C substituting for Ge or Si at the Si₀.₇₅Ge₀.₂₅/Si(001) heterointerface, at a coverage of 1.69 × 10¹⁴ atoms cm⁻²
functional: HSE06
remark: the alloy is an ordered stand-in
energy relative to the main interface site (in place of Si, in the interior of Si): 0.04 eV
energy relative to the main interface site (in place of Si, in the third atomic layer of Si): 0.00 eV
energy relative to the main interface site (in place of Si, in the second atomic layer of Si): 0.00 eV
energy relative to the main interface site (in place of Ge, in the interior of Si0.75Ge0.25): 0.09 eV

substitutional Pt on the Co site at the CoSi₂(111)/Si(111) interface, type B orientation, at a coverage of 1.95 × 10¹⁴ atoms cm⁻²
functional: HSE06
remark: the contact is strongly strained; an idealized interface; the same calculation in r2SCAN failed its lab check
energy relative to the main interface site (in place of Co, in the second atomic layer of CoSi2): 0.00 eV
energy relative to the main interface site (in place of Co, in the interior of CoSi2): -0.50 eV

interstitial F at the In₀.₂₅Ga₀.₇₅As/GaAs(001) interface, at a coverage of 1.56 × 10¹⁴ atoms cm⁻²
functional: HSE06
energy relative to the main interface site (as an interstitial, in the interior of GaAs): 0.19 eV
energy relative to the main interface site (as an interstitial, in the interface): 0.00 eV
energy relative to the main interface site (as an interstitial, in the interior of In0.25Ga0.75As): 0.00 eV

Mg substituting for Ge or Si at the interface between Si₀.₅Ge₀.₅ and the Ge(001) substrate, at a coverage of 1.55 × 10¹⁴ atoms cm⁻²
functional: r2SCAN
remark: the alloy is an ordered stand-in
energy relative to the main interface site (in place of Ge, in the interior of Si0.5Ge0.5): 0.46 eV
energy relative to the main interface site (in place of Si, in the interior of Si0.5Ge0.5): 0.41 eV

C in place of Si at the interface of SiO2 on Si(001), rough model, 1.69×10¹⁴ per cm²
functional: r2SCAN
remark: energies inside the oxide are probably several eV too high; a lone dopant may differ; an idealized interface; this method failed its lab check
energy relative to the main interface site (in place of Si, in the interior of Si): 0.84 eV
energy relative to the main interface site (in place of Si, in the sixth atomic layer of Si): 0.74 eV
energy relative to the main interface site (in place of Si, in the third atomic layer of Si): 0.52 eV
energy relative to the main interface site (in place of Si, in the first atomic layer of Si): 2.86 eV
energy relative to the main interface site (in place of Si, in the second atomic layer of Si): 0.00 eV
energy relative to the main interface site (as an interstitial, in the interior of SiO2): 4.05 eV

As in place of Si at the interface of CoSi(001) on Si(001), 1.35×10¹⁴ per cm²
functional: r2SCAN
remark: a nearly equal site gives another shift; the contact is strongly strained; an idealized interface; this method failed its lab check
energy relative to the main interface site (in place of Si, in the interior of Si): 0.80 eV
energy relative to the main interface site (in place of Si, in the sixth atomic layer of Si): 0.62 eV
energy relative to the main interface site (in place of Si, in the third atomic layer of Si): 0.23 eV
energy relative to the main interface site (in place of Si, in the second atomic layer of Si): 0.02 eV
energy relative to the main interface site (in place of Si, in the first atomic layer of Si): 0.00 eV
energy relative to the main interface site (in place of Si, in the interior of CoSi): 2.02 eV

Si-on-Si₀.₇₅Ge₀.₂₅(001) heterojunction with In incorporated on an interfacial Ge or Si lattice site, at a coverage of 1.66 × 10¹⁴ atoms cm⁻²
functional: r2SCAN
remark: the alloy is an ordered stand-in
energy relative to the main interface site (in place of Si, in the interior of Si0.75Ge0.25): 0.03 eV
energy relative to the main interface site (in place of Ge, in the interior of Si0.75Ge0.25): 0.05 eV
energy relative to the main interface site (in place of Si, in the sixth atomic layer of Si0.75Ge0.25): -0.03 eV
energy relative to the main interface site (in place of Ge, in the third atomic layer of Si0.75Ge0.25): 0.05 eV
energy relative to the main interface site (in place of Si, in the third atomic layer of Si0.75Ge0.25): 0.00 eV
energy relative to the main interface site (in place of Si, in the second atomic layer of Si0.75Ge0.25): 0.01 eV

Y in place of Ni at the interface of NiSi0.5Ge0.5(10-1) on Si0.5Ge0.5(111), 1.88×10¹⁴ per cm²
functional: HSE06
remark: another sort of site lies lower; a lone dopant may differ; an idealized interface; the same calculation in r2SCAN failed its lab check
energy relative to the main interface site (as an interstitial, in the interface): -0.18 eV
energy relative to the main interface site (in place of Ni, in the second atomic layer of NiSi0.5Ge0.5): 0.00 eV
energy relative to the main interface site (in place of Ni, in the interior of NiSi0.5Ge0.5): 2.12 eV